Simulation summary

BaRuO3 (P3m1) by r2SCAN -> dE_g/dP -18.7 meV/GPa, theoretical volumetric deformation potential of the energy gap 1.31 eV, theoretical direct band gap deformation potential ∂E_g,dir/∂ln V 0.54 eV, volume dependence of the magnetic moment, ∂ln m/∂ln V 0.78, bulk modulus −V(∂P/∂V) 70.3 GPa
Zn3NiTi (Pm-3m, cubic) by r2SCAN -> bulk elastic modulus 135 GPa